DFT results

Crystal & Symmetry & Functional & ⟨dNN⟩ (Ba site, 6-fold coordination) [Å] \\
\hline
Ba2HfZrP4 & P2/m & DFT-PBEsol & 3.127 \\